Simulation summary

- CuSi₄P₃ [Amm2, no. 38]: r²SCAN cell volume V (Z = 2) 295.0 Å³
- PdCu [R-3m]: r²SCAN cell volume V (hexagonal axes) 80.20 Å³, number of atoms in the cell 6
- CsRb3Ag2PAs [Pm]: PBEsol cell volume V 255.9 Å³, number of atoms in the cell 8
- TaWCo₃Cu [R3m, no. 160]: PET-OMat-S (machine-learned potential) cell volume V (hexagonal axes) 226.1 Å³, number of formula units Z 3